Calculated properties

tetragonal CuIr2W in I4/mmm by MACE-MPA-0 (machine-learned potential) => unit cell volume 112.9 Å³, number of formula units Z 2
monoclinic As4Ga4InP in Cm by PBEsol+D3 => volume of the unit cell 464.0 Å³, number of formula units Z 2